DFT results

Calculations on Ag8 Co1 (No. 139) with DFT-PBEsol (remark: not the ground state) yield a total magnetic moment per formula unit of 1.67 μB. With r²SCAN+rVV10, we obtain for Cl6 Cu1 In1 Tl2 (No. 146) a net magnetic moment of 0.00 μB per formula unit. With r²SCAN+rVV10, we obtain for K3 La4 Se8 Tl1 (No. 166) a magnetic moment of 0.00 μB/formula unit. Calculations on LaTh4N5 (I4/m) with optB86b-vdW yield a net magnetic moment of 0.00 μB/formula unit. Calculations on Ce1 La1 Si3 (No. 63) with DFT-r2SCAN yield a magnetic moment of 0.00 μB per formula unit. With HSE12s, we obtain for Eu2Zn2GeSn (P-6m2) (remark: doubtful: it relaxed to a cell whose proportions differ from the given one's by over 8%; another spin order may be lower) a magnetic moment of 14.05 μB per formula unit. Calculations on Ge1 Pt1 Te1 (No. 29) with DFT-PBEsol yield a net magnetic moment of 0.00 μB/formula unit. With DFT-HSE06, we obtain for Nb2 O5 (No. 63) a total magnetic moment of 0.00 μB per formula unit. With DFT (LDA), we obtain for WVSeTe3 (P3m1) (remark: another spin order may be lower) a total magnetic moment of 0.68 μB per formula unit. Calculations on Fe1 Ge2 Mn1 (No. 31) with DFT-r2SCAN yield a net magnetic moment of 4.81 μB per formula unit. Calculations on Al1 Co1 Mn1 (No. 107) with DFT-r2SCAN yield a magnetic moment per formula unit of 5.00 μB. Calculations on Al3 Ba1 Cu1 N4 (No. 2) with DFT-HSE06 yield a magnetic moment of 0.00 μB per formula unit. Calculations on Cr1 N4 O1 Zn4 (No. 82) with r²SCAN+rVV10 yield a total spin moment of 0.00 μB per formula unit. Calculations on cubic perovskite KCoF3 with HSE06+D3 (remark: in its own antiferromagnetic order) yield a total magnetic moment of 0.00 μB per formula unit. With DFT-r2SCAN, we obtain for Hg1 Mn3 Se1 Te3 (No. 156) (remark: not the ground state) a total magnetic moment of 15.00 μB per formula unit. Calculations on O11 Sr1 V4 (No. 166) with PBE+U yield a total spin moment of 0.00 μB per formula unit. With r²SCAN+U, we obtain for NaMnVO4 (P-1) a total magnetic moment per formula unit of 0.00 μB. With DFT-r2SCAN, we obtain for As1 Li1 Mg1 (No. 119) a magnetic moment of 0.00 μB/formula unit. Calculations on Br5 Co1 F1 Sn1 (No. 4) with DFT-r2SCAN yield a net moment per formula unit of 0.00 μB. With r²SCAN+rVV10, we obtain for Hf3N2S (P63/mmc) a total magnetic moment of 0.00 μB per formula unit. Calculations on Mo1 Ni2 Rh6 (No. 12) with DFT-r2SCAN yield a total magnetic moment of 1.41 μB per formula unit. With DFT-HSE06, we obtain for Mn4Pt5 (I4/mmm) (remark: not the ground state) a magnetic moment per formula unit of 18.39 μB. With DFT-r2SCAN, we obtain for NaGeB3 (Pa-3) a total magnetic moment of 0.00 μB per formula unit. With PBE+U, we obtain for CaIrO3-type NaCoF3 (remark: other calculations of this phase find no net moment) a magnetic moment per formula unit of 3.0 μB. Calculations on Ba1 Ge1 H1 In1 (No. 156) with r²SCAN+rVV10 yield a total spin moment per formula unit of 0.00 μB. Calculations on TaCo8 (I4/mmm) with DFT-r2SCAN yield a magnetic moment of 11.92 μB/formula unit. Calculations on Ti2Co3Pt3 (R-3m) with LDA (VWN) (remark: another spin order may be lower) yield a net magnetic moment of 2.62 μB/formula unit. With DFT-r2SCAN, we obtain for O1 Zn1 Zr6 (No. 2) a net magnetic moment of 0.00 μB per formula unit. Calculations on Be1 O8 Pd1 W2 (No. 84) with DFT-r2SCAN yield a net magnetic moment of 0.00 μB/formula unit. Calculations on NaErO2 (R-3m) with OFR2 (remark: other calculations of this phase find no net moment) yield a magnetic moment of 3.0 μB/formula unit. With DFT-r2SCAN, we obtain for Al11 Ba1 (No. 141) a total spin moment of 0.00 μB/formula unit. Calculations on Ag1 Ca2 Ni2 O12 V3 (No. 142) with r²SCAN+U (remark: the magnetic order is undecided) yield a magnetic moment per formula unit of 0.00 μB.